Simulation summary

HSE predicts that SnTl₂F₄ in Fmm2, No. 42 has a calculated band gap of 2.87 eV.
r²SCAN predicts that NaRhTl2 in Cmcm has a calculated band gap of 0.00 eV.
r²SCAN gives Be₃Li₂K₂F₁₀ in Fdd2, No. 43 a high-frequency dielectric constant ε_∞ of 1.82.
the Bethe-Salpeter equation (on r²SCAN's bands, from G0W0's gap) gives LiNaS in P4/nmm, No. 129 a calculated excitation energy of the lowest bright exciton (using the G0W0 quasiparticle gap) of 5.06 eV.